Calculated properties

Task: estimate the PET-OMAD-S (machine-learned potential) result for HfTi7Si8 (#47).
Answer: cell volume V 232.3 Å³ and number of atoms in the cell 16

Task: estimate the PET-MAD-S 1.6 (machine-learned potential) result for Al5As3Sb2 (Imm2).
Answer: cell volume V 508.3 Å³ and number of formula units Z 2

Task: estimate the r2SCAN+U+rVV10 result for Mn2O3 (#14).
Answer: cell volume V (10 atoms) 103.9 Å³

Task: estimate the DFT-r2SCAN result for LaSeO3F (P-1).
Answer: cell volume V 233.7 Å³, number of atoms in the cell 12 and volume per atom 19.48 Å³

Task: estimate the DFT-r2SCAN result for ZrCo3Ge3 (P21/m).
Answer: cell volume V 208.0 Å³ and number of atoms in the cell 14

Task: estimate the DFT-r2SCAN result for Rb2SnO2 (#19).
Answer: cell volume V 493.8 Å³ and number of atoms in the cell 20

Q: What does DFT-r2SCAN give for Na2Li4CoO4 (#137)?
A: The cell volume V (22 atoms) is 235.0 Å³ and the volume per atom is 10.68 Å³.

Q: What does PET-OMAD-S+D3(BJ) (machine-learned potential) give for C3IN (#11)?
A: The cell volume V (Z = 2) is 187.3 Å³.

Task: estimate the PET-OMAD-S (machine-learned potential) result for In2Bi (#194).
Answer: cell volume V (Z = 2) 167.6 Å³ and volume per atom 27.93 Å³

Task: estimate the DFT-PBEsol result for Mg3Sb2P4 (#215).
Answer: cell volume V 227.4 Å³ and number of atoms in the cell 9

Q: What does DFT-r2SCAN give for rock-salt YSe?
A: The cell volume V is 191.1 Å³, the number of atoms in the cell is 8 and the volume per atom is 23.88 Å³.

Task: estimate the DFT-PBEsol result for BaCd2Ge2 (#139).
Answer: cell volume V 242.8 Å³ and number of atoms in the cell 10

Q: What does rVV10 give for Hg3S2Se (#5)?
A: The cell volume V (Z = 2) is 311.1 Å³ and the volume per atom is 25.92 Å³.

Q: What does rev-vdW-DF2 give for Li5NCl2 (#166)?
A: The cell volume V (hexagonal axes, 24 atoms) is 324.7 Å³.

Q: What does r2SCAN+rVV10 give for LiAlTe2 (#72)?
A: The cell volume V is 466.4 Å³ and the number of formula units Z is 4.

Task: estimate the DFT-r2SCAN result for Dy6IrO12 (#148).
Answer: cell volume V (hexagonal axes) 766.1 Å³ and number of atoms in the cell 57